Calculated properties

HSE06+SOC predicts that conduction electrons in InS in R3m has a maximum S²σ/τ at room temperature for abs(S) ≥ 100 μV/K of 1.7 ×10¹⁰ W/(m K² s) and a maximum S²σ/τ at 600 K for abs(S) ≥ 100 μV/K of 4.8 ×10¹⁰ W/(m K² s).
r2SCAN meta-GGA predicts that Y3Rh2IrZn3 in P-62m has a real permittivity ε′ at 633 nm of -1.6 and an imaginary part of the dielectric function at 633 nm of 20.
DFT (PBEsol) predicts that CdScSe2 in P4/mmm (remark: without LO-TO splitting) has a highest Γ-point phonon frequency of 196 cm⁻¹.
r2SCAN with HSE06 band edges gives a magnesium-site vacancy in MgTi2O2(PO4)2 in P21/c (in the growth that favours it most) a formation energy with the Fermi level at midgap of 1.82 eV.
r2SCAN+rVV10 gives Ba2InBiAs in P21/m a total m_s (with SOC) of 0.29 μB per formula unit.
HSE06 hybrid DFT gives CaYbFeN2 in C2/m a calculated direct gap E_g^dir of 0.76 eV.
r2SCAN meta-GGA gives Hf6AlSn in P4/mmm a Fermi-level density of states of 0.75 per eV per atom.
DFT (PBEsol) predicts that TaNb3B3C in Cm has an atomic volume of 11 Å³ per atom.
r2SCAN meta-GGA predicts that a self-trapped hole (STH) in LiScO2 in I41/amd has an E_trap of 0.43 eV, an E_t − E_v of 1.51 eV, an energy cost of the lattice distortion of 1.08 eV and a migration barrier of 0.06 eV.
HSE06 hybrid DFT predicts that a strontium-on-silver substitution in Ag2Al2SeS3 in C2 has a (+/0) charge transition level above the VBM of 2.86 eV and a (+/0) charge transition level below the CBM of 0.05 eV.
r2SCAN meta-GGA predicts that SrCu6Sb2 in P4/mmm has a worst-axis ρ_0λ of 23.9 ×10⁻¹⁶ Ω m².
r2SCAN with HSE06 band edges predicts that an oxygen-site vacancy in Bi4O7 in P-1 (site 2i at 0.29 0.05 0.44, in equilibrium with the phases into which the crystal would decompose) (remark: further charges may be stable; From another starting structure this defect rearranged the whole cell, so a lower form exists, its energies are upper limits, and its levels may be wrong) has a formation energy with the Fermi level at midgap of 0.60 eV.
r2SCAN and r2SCAN+rVV10 gives BiGa2Se4 in P4/nnc a static dielectric constant ε_0 of 16.
r2SCAN meta-GGA predicts that Sc3FeSn3 in C2/m has a Fermi-level density of states of 0.54 per eV per atom.
r2SCAN meta-GGA gives RbAmO2(CO3) in P63/mmc a calculated direct gap E_g^dir of 0.42 eV and a calculated band gap with SOC of 0.27 eV.
r2SCAN with HSE06 band edges gives antisite tin on the titanium sublattice in Ba2TiSnO6 in Fm-3m (in the growth that favours it most) an energy of formation for net charge 0 with the electron chemical potential at the VBM of 0.15 eV.
r2SCAN meta-GGA predicts that Ba2Pd4Ga3Si in P-4m2 has a V_zz(Ba) of 2.79 ×10²¹ V/m², a η of the EFG at Ba of 0.89, a modulus of the barium nuclear quadrupole coupling e²Qq/h of 15.9 MHz, a position of the highest-frequency peak in the barium NQR spectrum of 8.94 MHz, a V_zz(Si) of -2.76 ×10²¹ V/m² and a η of the EFG at Si of 0.00.
r2SCAN meta-GGA predicts that CuSi2P3 in Cc has a λ (r2SCAN, 0.1 holes/atom) of 0.30, an ω_log (r2SCAN, 0.1 holes/atom) of 19.5 meV, a r2SCAN superconducting transition temperature from anisotropic theory with 0.1 holes per atom of 0.0 K and a superconducting critical temperature T_c at a hole concentration of 0.1 per atom in r2SCAN of 0.0 K.
r2SCAN meta-GGA gives Na3CrPu2Se6 in C2/m a magnetization M of 1.1 μB/atom.
r2SCAN+rVV10 predicts that a (100)-oriented surface of BaCaGeO4 in Pnma has a surface energy per unit area of 0.8 J m-2.
r2SCAN+rVV10 gives glassy (SiO2)0.596(CaO)0.34(Al2O3)0.064 (remark: a learned potential made the glass) a harmonic lattice specific heat C_V at 100 K of 0.286 J/g·K, a harmonic lattice specific heat C_V at 150 K of 0.439 J/g·K, a harmonic lattice specific heat C_V at 200 K of 0.561 J/g·K, a harmonic lattice specific heat C_V at 250 K of 0.659 J/g·K, a harmonic lattice specific heat C_V at room temperature of 0.738 J/g·K and a harmonic lattice specific heat C_V at 400 K of 0.854 J/g·K.
r2SCAN meta-GGA predicts that Sr3Pd2P4 in C2/m has a superconducting gap Δ of 0.60 meV, a spread in the pairing gap Δ of 140 %, a London magnetic penetration depth of 79 nm, a coherence length in the superconducting state of 100 nm, a phonon-enhanced Sommerfeld coefficient of 13 mJ/(K² mol of formula units) and a spin-summed Fermi-level DOS of 0.36 per eV per atom.
r2SCAN meta-GGA gives LaScO2 in R-3m an E_f of -3.1 eV atom⁻¹.
rVV10 gives MoBr6 in P-31m (at 4.5 GPa) a lowest Γ-point phonon frequency excluding acoustic modes (imaginary reported as negative) of 65.37 cm⁻¹.
HSE06 hybrid DFT gives Cs4Pb3Ge in P-43n a calculated band gap of 1.4 eV.
HSE06+SOC predicts that conduction electrons in fergusonite LaNbO4 has a peak τ-scaled power factor σS²/τ at room temperature of 14 ×10¹⁰ W/(m K² s), a peak τ-scaled power factor σS²/τ at 600 K of 34 ×10¹⁰ W/(m K² s) and a peak τ-scaled power factor σS²/τ at 900 K of 42 ×10¹⁰ W/(m K² s).
HSE06 hybrid DFT gives Cd3Zn3S2Te4 in P3m1 an atomic volume of 29 Å³ per atom.
r2SCAN+SOC gives Cu2MnF8 in Fmm2 an orbital magnetic moment of manganese with spins along the b axis of -0.020 μB and a local orbital moment on Mn for spin quantisation along the a axis of -0.018 μB.
r2SCAN meta-GGA gives a (0001)-oriented surface of Zr5CuSn3 in P63/mcm (outermost layer Zr (out of Zr2Cu), subsurface Zr3Sn3 and, on the other side, outermost layer ZrCu (out of Zr2Cu), subsurface Zr3Sn3) an average surface energy of 1.60 J m-2 and an average tensile surface stress (τ_11 + τ_22)/2 of 1.3 N/m.
HSE06 hybrid DFT gives MgBe2Te3 in Cc a high-frequency dielectric constant ε_∞ of 6.19, a refr. index of 2.49, a birefringence δ of 0.014, an electronic zero-frequency reflectivity R(0) of 0.182 and an electronic polarizability of 23.3 Å³ per formula unit.
r2SCAN meta-GGA gives LaMg2Au2Ge2 in R-3m (remark: metallic, and in good metals electrons carry most of the heat) a B/G ratio of 2.13, a speed of sound (longitudinal) of 4.01 km/s, a transverse acoustic velocity of 2.15 km/s, a mean sound velocity v_m of 2.40 km/s, a θ_D of 262 K and a minimum lattice thermal conductivity κ_min of 0.62 W m⁻¹ K⁻¹.
HSE06 hybrid DFT gives Ga2GeTe in I-42d a HSE06 Fermi surface complexity factor for electrons of 0.9, a HSE06 electron effective mass along the lightest direction of 0.07 m₀, a HSE06 conduction-band effective mass in the heavy-mass direction of 0.07 m₀, a minimum vertical separation between the two lowest conduction bands near the CBM (HSE06) of 0.01 eV, an assured n-type complexity factor calculated with the HSE06 hybrid functional of 0.9 and an assured electron DOS mass m_de calculated with the HSE06 hybrid functional of 0.06 m₀.